First-principles data

Calculations on MnGa2Br6Cl2 (C2/m) with r2SCAN+U+rVV10 shifted to the HSE06 gap yield a refractive index at long wavelengths of 1.85, an electronic permittivity of 3.42, a refractive index at 589 nm of 1.89, a birefringence at long wavelengths of 0.067, a birefringence at 589 nm of 0.074 and a Abbe number of 30.

Calculations on HgCdTe2 (I-42d) with r2SCAN+rVV10 shifted to the HSE06 gap yield a refractive index at long wavelengths of 3.08, an electronic permittivity of 9.48, a refractive index at 589 nm of 3.40, a birefringence at long wavelengths of 0.000, a birefringence at 589 nm of 0.010 and an onset of direct absorption at 1 per μm of 0.79 eV.

Calculations on Na2NHSO3 (Pccn) with r2SCAN shifted to the HSE06 gap yield a refractive index at long wavelengths of 1.54, an electronic permittivity of 2.36, a refractive index at 589 nm of 1.55, a birefringence at long wavelengths of 0.025, a birefringence at 589 nm of 0.027 and a Abbe number of 68.

With r2SCAN shifted to the HSE06 gap, we obtain for Rb2Ni2PdS4 (Fmmm) a refractive index at long wavelengths of 2.43, an electronic permittivity of 5.90, a refractive index at 589 nm of 2.71, a birefringence at long wavelengths of 0.183, a birefringence at 589 nm of 0.177 and an onset of direct absorption at 1 per μm of 2.45 eV.

With r2SCAN shifted to the HSE06 gap, we obtain for Al2Si2O7 (C2/c) a refractive index at long wavelengths of 1.61, an electronic permittivity of 2.60, a refractive index at 589 nm of 1.62, a birefringence at long wavelengths of 0.014, a birefringence at 589 nm of 0.014 and a Abbe number of 88. Measurements on Al2Si2O7 (high-pressure phase) find a refractive index of 1.757 (at 589 nm, mean index, synthesised above about 100 kbar, possible OH content).

With r2SCAN shifted to the HSE06 gap, we obtain for RbPuMo2O8 (P-3m1) a refractive index at long wavelengths of 1.86, an electronic permittivity of 3.45, a refractive index at 589 nm of 1.95, a birefringence at long wavelengths of 0.001, a birefringence at 589 nm of 0.042 and an onset of direct absorption at 1 per μm of 2.71 eV.

Calculations on Ge(IO3)4 (P-1) with r2SCAN+rVV10 shifted to the HSE06 gap yield a refractive index at long wavelengths of 2.08, an electronic permittivity of 4.31, a refractive index at 589 nm of 2.14, a birefringence at long wavelengths of 0.177, a birefringence at 589 nm of 0.196 and a Abbe number of 24.

With r2SCAN+rVV10 shifted to the HSE06 gap, we obtain for C8H8F6N2O4S2 (Cc) a refractive index at long wavelengths of 1.60, an electronic permittivity of 2.55, a refractive index at 589 nm of 1.62, a birefringence at long wavelengths of 0.069, a birefringence at 589 nm of 0.075 and a Abbe number of 47.

With r2SCAN+rVV10 shifted to the HSE06 gap, we obtain for C18H4F4N4S4 (P-1) a refractive index at long wavelengths of 2.24, an electronic permittivity of 5.02, a refractive index at 589 nm of 3.13, a birefringence at long wavelengths of 1.316, a birefringence at 589 nm of 3.035 and an onset of direct absorption at 1 per μm of 2.16 eV.

With r2SCAN+rVV10 shifted to the HSE06 gap, we obtain for K2BrCl8 (P-1) a refractive index at long wavelengths of 2.66, an electronic permittivity of 7.06, a birefringence at long wavelengths of 1.480, a birefringence at 589 nm of 1.766 and an onset of direct absorption at 1 per μm of 0.93 eV.

With r2SCAN+U shifted to the HSE06 gap, we obtain for TlNi2SbO6 (R3) a refractive index at long wavelengths of 2.20, an electronic permittivity of 4.84, a refractive index at 589 nm of 2.34, a birefringence at long wavelengths of 0.064, a birefringence at 589 nm of 0.082 and an onset of direct absorption at 1 per μm of 2.36 eV.

With r2SCAN shifted to the HSE06 gap, we obtain for Ba2SrTeO6 (Fm-3m) a refractive index at long wavelengths of 1.87, an electronic permittivity of 3.49, a refractive index at 589 nm of 1.90, a Abbe number of 47, an onset of direct absorption at 1 per μm of 6.09 eV and a theoretical onset above band gap of 0.78 eV.